First-principles data

When a (100)-oriented surface of orthorhombic UBC in Cmcm (film thickness 3.6 Å) is calculated with DFT-HSE06, the theoretical band gap E_g is 0.0 eV.
We ran DFT-r2SCAN on orthorhombic Mo3MnB4 in Pmm2 and found that its real part of the dielectric constant at a wavelength of 633 nm is -1.2 and its imaginary part of the dielectric function at 633 nm is 24.
When a trigonal MgCl2(0001)/cubic CdTe(111)B junction, fit 2 is calculated with r²SCAN+rVV10 with HSE06 band edges, the valence band offset (MgCl2 relative to CdTe) is -4.17 eV and the conduction band offset (MgCl2 relative to CdTe) is 1.54 eV.
We ran r²SCAN+rVV10 on monoclinic Ba6SbAs2P in P21/c and found that its n(As 4s) per atom summed over filled states is 1.8, its occupied As 4s band centre relative to the VBM is -8.66 eV, its n(As 4p) per atom summed over filled states is 4.9, its occupied As 4p band centre relative to the VBM is -0.67 eV, its n(P 3p) per atom summed over filled states is 5.0 and its occupied P 3p band centre relative to the VBM is -0.87 eV.
When orthorhombic Zr6Cr3CuIr2 in Cmmm is calculated with DFT-r2SCAN, the lowest ω_opt(Γ) (< 0 if imaginary) is 59.44 cm⁻¹.
When HfZr2N in Cmc21 is calculated with PBEsol+SOC, the Fermi velocity v_F (rms) is 0.25 ×10⁶ m/s, the ħω_ln is 20 meV, the Allen–Dynes root-mean-square phonon frequency ω_2 is 28 meV, the electron-phonon coupling constant λ times mean square phonon energy is 280 meV², the phonon energy at which the cumulative electron-phonon coupling λ(ω) reaches half its total is 19 meV and the maximum phonon energy is 67 meV.
We ran DD-RSH-CAM on the Cl_Se defect in triclinic LiGeSe2 in P-1 (crystallographic site 2i, (x, y, z) = (0.26, 0.66, 0.07)) and found that its (+1/-1) charge transition level above the VBM is 1.73 eV and its (+1/-1) charge transition level below the CBM is 0.87 eV.
When the Mg_Y defect in orthorhombic Y2Se3 in Fddd (on the 16g position, fractional coordinates 0.12, 0.12, 0.04) is calculated with r²SCAN+rVV10 with HSE06 band edges (remark: further charges may be stable), the no. of unpaired electrons for defect charge 0 is 1 and the no. of unpaired electrons for defect charge -1 is 0.00.
We ran DFT-HSE06 on holes in the valence band of trigonal Pr2O2S in P-3m1 and found that its maximum S²σ/τ at 300 K is 14 ×10¹⁰ W/(m K² s), its maximum S²σ/τ at 600 K is 30 ×10¹⁰ W/(m K² s) and its maximum S²σ/τ at 900 K is 44 ×10¹⁰ W/(m K² s).
We ran HSE06+SOC on mobile electrons in hexagonal Sc2O2Se in P63/mmc and found that its Seebeck coefficient S at T = 300 K and doping concentration 1e+18 cm⁻³ is -510 μV K⁻¹, its Seebeck coefficient S at T = 300 K and doping concentration 1e+19 cm⁻³ is -314 μV K⁻¹, its Seebeck coefficient S at T = 300 K and doping concentration 1e+20 cm⁻³ is -137 μV K⁻¹ and its Seebeck coefficient S at T = 300 K and doping concentration 1e+21 cm⁻³ is -35 μV K⁻¹.
We ran r²SCAN+rVV10 shifted to the HSE06 gap on monoclinic NiH3IO6·6H2O in Pc and found that its direct absorption edge (α = 1 μm⁻¹) is 5.72 eV, its theoretical absorption onset energy minus bandgap is 1.41 eV, its direct absorption edge (α = 10 μm⁻¹) is 6.62 eV, its direct-transition absorption coefficient α(589 nm) is 0.00 per μm and its ideal solar cell efficiency for a 0.5 μm thick absorber with direct absorption only is 0.0 %.
When Ir(001)/InTaO4(010) (wolframite structure) is calculated with r²SCAN+rVV10, the equilibrium interface separation d_eq is 2.00 Å.
We ran r²SCAN+rVV10 on hexagonal TcBr3 in P63/mcm and found that its energy above the convex hull is 37 meV/atom, its cohesive energy is 3.27 eV per atom and its density is 5.06 g/cm3.
We ran DFT-r2SCAN on monoclinic KYbSiS4 in P21 and found that its conduction-band effective mass is 24.00 m_0.
When monoclinic C12H14N2O in P21 is calculated with r²SCAN+rVV10, the principal EFG component V_zz at the O site is 16.1 ×10²¹ V/m², the η_Q(O) is 0.88, the magnitude of the O quadrupole coupling constant is 9.99 MHz and the position of the highest-frequency peak in the oxygen NQR spectrum is 2.69 MHz.
We ran DFT-r2SCAN on hexagonal Ti6AuBi2 in P-62m and found that its theoretical energy gap including spin-orbit interaction is 0.00 eV.